Q: What does GGA-PBEsol give for NbPdGa in Fmm2, No. 42?
A: The volume of the conventional unit cell (Z = 4) is 182.6 Å³.

Task: estimate the rev-vdW-DF2 result for TiNbI6 in C2/m (remark: doubtful).
Answer: volume of the conventional unit cell (Z = 2) 544.7 Å³

Q: What does r²SCAN give for KNbTeO$_{6}$ in P-31c, No. 163?
A: The volume of the conventional unit cell is 286.2 Å³, the number of atoms in the cell is 18 and the volume per atom is 15.90 Å³.

Task: estimate the HSE06+D3 result for TiCl$_{2}$ in P6$_{3}$/mmc, No. 194.
Answer: volume of the conventional unit cell 118.1 Å³ and number of atoms in the cell 6

Q: What does GGA-PBEsol give for LaIrP in I4$_{1}$md, No. 109?
A: The volume of the conventional unit cell (Z = 4) is 240.8 Å³.

Q: What does PET-OMAD-S (machine-learned potential) give for half-Heusler TiCoSb in F-43m?
A: The volume of the conventional unit cell is 196.9 Å³ and the number of formula units Z is 4.

Task: estimate the GGA-PBEsol result for SnHf$_{3}$O$_{8}$ in Immm, No. 71.
Answer: volume of the conventional unit cell (24 atoms) 296.0 Å³

Q: What does optB86b-vdW give for CdPt$_{5}$As in P4/mmm, No. 123?
A: The volume of the conventional unit cell is 115.7 Å³, the number of atoms in the cell is 7 and the volume per atom is 16.54 Å³.

Q: What does GGA-PBE give for LaBeI in P-3m1?
A: The volume of the conventional unit cell (6 atoms) is 194.1 Å³ and the volume per atom is 32.35 Å³.

Q: What does HSE06 give for HfTi$_{2}$Pt in Ama2, No. 40?
A: The volume of the conventional unit cell is 273.0 Å³ and the number of atoms in the cell is 16.

Task: estimate the HSE06 result for Ag$_{2}$CuAl$_{4}$ in Cm, No. 8.
Answer: volume of the conventional unit cell 222.3 Å³ and number of atoms in the cell 14

Task: estimate the rigid-ion Morse (force field) result for Nd$_{2}$CoO$_{4}$ in Fmmm, No. 69 (remark: not the ground state).
Answer: volume of the conventional unit cell (Z = 4) 380.4 Å³

Task: estimate the r2SCAN+rVV10 result for RbMgInBr$_{4}$ in P2$_{1}$/m, No. 11.
Answer: volume of the conventional unit cell 476.7 Å³ and number of atoms in the cell 14

Q: What does r²SCAN give for Al$_{2}$TeO$_{6}$ in Pnma, No. 62?
A: The volume of the conventional unit cell is 376.6 Å³, the number of formula units Z is 4 and the volume per atom is 10.46 Å³.

Q: What does GFN1-xTB (tight binding) give for C$_{2}$Si$_{3}$ in R3m, No. 160?
A: The volume of the conventional unit cell (hexagonal axes, 30 atoms) is 389.2 Å³.

Q: What does MACE-MPA-0 (machine-learned potential) give for Pt$_{4}$Fe$_{4}$Ga in I4/mmm, No. 139?
A: The volume of the conventional unit cell (18 atoms) is 253.4 Å³.

Task: estimate the optB88-vdW result for GePtO$_{4}$ in Cmmm, No. 65.
Answer: volume of the conventional unit cell (Z = 2) 127.8 Å³

Task: estimate the GGA-PBEsol result for Ba$_{2}$Pd$_{6}$AlSb in R-3m, No. 166.
Answer: volume of the conventional unit cell (hexagonal axes, 30 atoms) 684.1 Å³ and volume per atom 22.80 Å³

Task: estimate the rVV10 result for CaZnCl$_{4}$ in P2/m, No. 10.
Answer: volume of the conventional unit cell 146.5 Å³ and number of formula units Z 1

Q: What does r²SCAN give for Ni3AlSn in P2/m?
A: The volume of the conventional unit cell is 797.4 Å³, the number of atoms in the cell is 60 and the volume per atom is 13.29 Å³.

Task: estimate the r²SCAN result for ScNiPdAl in F-43m.
Answer: volume of the conventional unit cell (Z = 4) 237.1 Å³

Q: What does AM05 give for TaInSe$_{2}$ in P-6m2, No. 187?
A: The volume of the conventional unit cell is 93.60 Å³ and the number of formula units Z is 1.

Q: What does r²SCAN give for LaPdAuInSb in P4/nmm, No. 129?
A: The volume of the conventional unit cell is 234.1 Å³ and the number of atoms in the cell is 10.

Task: estimate the MACE-MPA-0 (machine-learned potential) result for rock-salt ZrN in Fm-3m.
Answer: volume of the conventional unit cell 97.94 Å³, number of formula units Z 4 and volume per atom 12.24 Å³

Q: What does MS1 give for SnGeC$_{4}$ in P-3m1, No. 164?
A: The volume of the conventional unit cell (12 atoms) is 127.2 Å³.

Task: estimate the PET-OMAD-S+D3(BJ) (machine-learned potential) result for Cd2SSe in I-42d.
Answer: volume of the conventional unit cell (16 atoms) 409.3 Å³

Task: estimate the r²SCAN result for SrMg$_{2}$V$_{2}$O$_{8}$ in R3m, No. 160.
Answer: volume of the conventional unit cell (hexagonal axes, 39 atoms) 486.1 Å³

Q: What does MACE-MPA-0 (machine-learned potential) give for Ag2NiSn in Pm?
A: The volume of the conventional unit cell (8 atoms) is 138.6 Å³.

Q: What does r2SCAN+rVV10 give for Rb2Tl2Te3 in C2/m?
A: The volume of the conventional unit cell is 602.8 Å³ and the number of atoms in the cell is 14.

Q: What does GGA-PBE give for AlIn$_{3}$Ga$_{2}$Sb$_{6}$ in P1, No. 1?
A: The volume of the conventional unit cell is 397.6 Å³ and the number of formula units Z is 1.

Q: What does r²SCAN give for HfPtGe in P-62m?
A: The volume of the conventional unit cell is 152.2 Å³, the number of formula units Z is 3 and the volume per atom is 16.91 Å³.

Task: estimate the GGA-PBEsol result for MoCu in P4/mmm, No. 123.
Answer: volume of the conventional unit cell 26.68 Å³, number of formula units Z 1 and volume per atom 13.34 Å³